First-principles data

| compound | method | remark | result |
|---|---|---|---|
| cubic AlP (110)/orthorhombic Ag2GeS3 (100) junction | r2SCAN+rVV10 | - | W_sep 0.69 J/m2; minimum atom–atom distance between film and substrate 2.30 Å; potential step due to the interface dipole 0.31 eV |
| cubic Na (110)/orthorhombic IrGe (101) junction | r2SCAN+rVV10 | - | W_sep 1.69 J/m2; minimum atom–atom distance between film and substrate 2.83 Å; CPD -2.14 eV |
| orthorhombic Tl2BeF4 (001)/orthorhombic Bi2S3 (100) junction | r2SCAN+rVV10 | - | W_sep 0.298 J/m2; minimum atom–atom distance between film and substrate 2.72 Å; potential step due to the interface dipole -0.434 eV |
| P4/nmm BiOF(001) on Fd-3m Si(110), fit 4 | r2SCAN+rVV10 | - | W_sep 0.787 J/m2; minimum atom–atom distance between film and substrate 1.69 Å; potential step due to the interface dipole -1.15 eV |
| Fd-3m La2Hf2O7(110) on F-43m GaN(110) | r2SCAN+rVV10 | - | W_sep 1.03 J/m2; minimum atom–atom distance between film and substrate 1.89 Å; potential step due to the interface dipole -1.10 eV |
| ZnGa2O4 (001) (spinel type) with an Ag (111) overlayer | r2SCAN+rVV10 | this method failed a lab check: a work of adhesion's change between two substrates | W_sep 1.00 J/m2; work of adhesion Wad (at most 2γ_metal) 1.00 J/m2; contact angle θ 101 ° |
| rhombohedral PtTe (0001)/cubic LiZn (111) junction | r2SCAN+rVV10 | - | W_sep 0.91 J/m2; minimum atom–atom distance between film and substrate 2.53 Å; CPD 1.66 eV |
| monoclinic CuAl (10-1)/TiSi2 (010) [Fddd] junction, coincidence cell 2 | r2SCAN+rVV10 | - | W_sep 2.92 J/m2; minimum atom–atom distance between film and substrate 2.31 Å; CPD 0.210 eV |
| SiC (11−20) (4H structure) with a Mg (0001) overlayer | r2SCAN+rVV10 | this method failed its lab check | W_sep 2.14 J/m2; work of adhesion Wad (at most 2γ_metal) 1.33 J/m2; contact angle θ 0 ° |
| trigonal Ba3MgNb2O9 (0001)/monoclinic BiO2 (100) junction | r2SCAN+rVV10 | - | W_sep 1.49 J/m2; minimum atom–atom distance between film and substrate 1.93 Å; potential step due to the interface dipole -1.26 eV |
| 2L-MnTe2 | r2SCAN+rVV10 | this method failed a lab check: work of separation | work of separation W_sep 0.374 J/m2 |
| tetragonal AgGaSe2 (101)/cubic CdTe (110) junction | r2SCAN+rVV10 | - | W_sep 0.466 J/m2; minimum atom–atom distance between film and substrate 2.80 Å; potential step due to the interface dipole -0.0149 eV |